Calculated properties

* 4H-SnS2 in P63mc, Rh on Sn's site: the study of a defect (r²SCAN+rVV10, along one configuration coordinate) width of the defect's emission band at half its height, at 300 K 0.30 eV, defect's Huang-Rhys factor 10.1
* Mg2TeSe in R3m, point defect Cu_Mg: the study of a defect (r²SCAN+rVV10, along one configuration coordinate) width of the defect's emission band at half its height, at 300 K 0.28 eV, defect's Huang-Rhys factor 8.2
* C2N2Se in Cmce, point defect P_Se: the study of a defect (r²SCAN+rVV10, along one configuration coordinate) width of the defect's emission band at half its height, at 300 K 0.36 eV, defect's Huang-Rhys factor 5.2
* Sc2O3 (scandium oxide) in R-3c, point defect Sr_Sc: the study of a defect (r²SCAN, along one configuration coordinate) width of the defect's emission band at half its height, at 300 K 0.73 eV, defect's Huang-Rhys factor 18.0